{"formula": "CoMnSe4", "sg": "P2/m", "xc": "r2SCAN+rVV10", "field gradient Vzz (Co) [×10²¹ V/m²]": -1.24, "field gradient's asymmetry (Co)": 0.90, "quadrupole coupling size (Co) [MHz]": 12.6, "highest NQR line (Co) [MHz]": 2.46, "field gradient Vzz (Mn) [×10²¹ V/m²]": -0.63, "field gradient's asymmetry (Mn)": 0.80}
{"formula": "La₅NiZn₄", "sg": "P4/mmm", "xc": "r2SCAN meta-GGA", "field gradient Vzz (Ni) [×10²¹ V/m²]": -0.67, "field gradient's asymmetry (Ni)": 0.00, "quadrupole coupling size (Ni) [MHz]": 2.63, "highest NQR line (Ni) [MHz]": 1.32}
{"formula": "Ti₄NiZn₃", "sg": "P4/mmm", "xc": "r2SCAN meta-GGA", "field gradient Vzz (Ni) [×10²¹ V/m²]": 0.02}
{"formula": "La₂NiCu₃Si₄", "sg": "P4̄m2", "xc": "r2SCAN meta-GGA", "field gradient Vzz (La) [×10²¹ V/m²]": 1.88, "field gradient's asymmetry (La)": 0.72, "quadrupole coupling size (La) [MHz]": 9.37, "highest NQR line (La) [MHz]": 1.90, "field gradient Vzz (Ni) [×10²¹ V/m²]": -0.80, "field gradient's asymmetry (Ni)": 0.00}
{"formula": "Na₂RhP₂", "sg": "P4/mbm", "xc": "r2SCAN meta-GGA", "field gradient Vzz (P) [×10²¹ V/m²]": 5.15, "field gradient's asymmetry (P)": 0.95}
{"formula": "Y2Ir12P7", "sg": "P-3", "xc": "r2SCAN meta-GGA", "field gradient Vzz (Y) [×10²¹ V/m²]": -0.84, "field gradient's asymmetry (Y)": 0.00}
{"formula": "RbKOs₂O₈", "sg": "I4̄m2", "xc": "r2SCAN meta-GGA", "field gradient Vzz (Rb) [×10²¹ V/m²]": 2.80, "field gradient's asymmetry (Rb)": 0.00, "quadrupole coupling size (Rb) [MHz]": 9.03, "highest NQR line (Rb) [MHz]": 4.51, "field gradient Vzz (K) [×10²¹ V/m²]": 0.58, "field gradient's asymmetry (K)": 0.00}
{"formula": "BaRh₄P₂", "sg": "P4₂/mnm", "xc": "r2SCAN meta-GGA", "field gradient Vzz (P) [×10²¹ V/m²]": -1.86, "field gradient's asymmetry (P)": 0.88}
{"formula": "AgGa₄", "sg": "Cmcm", "xc": "r2SCAN meta-GGA", "field gradient Vzz (Ag) [×10²¹ V/m²]": -0.65, "field gradient's asymmetry (Ag)": 0.34}
{"formula": "CrPdAu₆", "sg": "P4/mmm", "xc": "r2SCAN meta-GGA", "field gradient Vzz (Cr) [×10²¹ V/m²]": 0.01, "field gradient Vzz (Pd) [×10²¹ V/m²]": 0.83, "field gradient's asymmetry (Pd)": 0.00, "quadrupole coupling size (Pd) [MHz]": 13.3, "highest NQR line (Pd) [MHz]": 4.00}
{"formula": "Ni3As", "sg": "I-4", "xc": "r2SCAN meta-GGA", "field gradient Vzz (As) [×10²¹ V/m²]": -2.44, "field gradient's asymmetry (As)": 0.57, "quadrupole coupling size (As) [MHz]": 18.4, "highest NQR line (As) [MHz]": 9.68}
{"formula": "Ba₆GeP₂", "sg": "C2/m", "xc": "r2SCAN+rVV10", "field gradient Vzz (Ge) [×10²¹ V/m²]": -0.76, "field gradient's asymmetry (Ge)": 0.31, "quadrupole coupling size (Ge) [MHz]": 3.62, "highest NQR line (Ge) [MHz]": 0.599, "field gradient Vzz (P) [×10²¹ V/m²]": -0.62, "field gradient's asymmetry (P)": 0.62}